DFT results

We ran r2SCAN+rVV10 on amorphous Sn79In21 oxide (remark: a learned potential made the glass) and found that its mean Born charge (In) is 3.44 e, its mean Born charge (O) is -2.10 e and its mean Born charge (Sn) is 4.12 e.
We ran r2SCANh on HfTaN3 (space group R-3) and found that its computed least direct gap is 2.85 eV and its density is 11.13 g/cm³.